Simulation summary

[r2SCAN meta-GGA] CeMgZn2 [Fm-3m]: magnetic moment at the Ce site = 0.88 Bohr magnetons
[r²SCAN+U] ordered Mg0.5Cd0.5FeTiP3O12 [R3]: elastic shear modulus = 61 GPa, Young modulus = 158 GPa
[r²SCAN+rVV10] La3MgBi5 [P63/mcm], (0001) slab: E_vac − EF = 3.94 eV
[DFT (PBEsol)] Co3Ge [Pm-3m]: Debye temperature (elastic) = 448.0 K
[MACE-MPA-0 (machine-learned potential)] IrCo2NiAl4 [R-3m]: enthalpy of formation = -0.69 eV per atom
[r2SCAN meta-GGA] Sr4PtZr3O12 [P-1]: energy separation between the two highest valence bands = 0.24 eV
[r²SCAN+rVV10] BaZn2Sb2 [Pnma], (001) slab, Ba-terminated, with Sb beneath: mean in-plane tensile surface stress = -0.3 N/m
[HSE06+SOC] KNaMnH6 [P4/nmm]: max. atomic spin moment ms = 3.221 Bohr magnetons, max. abs. orbital moment on a single atom = 0.004 Bohr magnetons